First-principles data

Within LDA, a sheet of graphite (C) (space group No. 194) (4 layers) is found to have a cleaving energy of 0.15 J m⁻².
Na2Pb2Fe5O11 (space group No. 1) was studied in r2SCAN+rVV10, where its calculated band gap equals 0.88 eV.
Within GGA-PBE, GeTa2O6 (space group No. 9) is found to have a density ρ of 7.48 g/cc, an energy relative to competing phases of -4 meV per atom and an E_coh of 6.78 eV atom⁻¹.
Within GGA-PBEsol, a (110) slab of AgI (space group No. 225) (12.7 Å film) is found to have an E_surf of 0.28 J m⁻².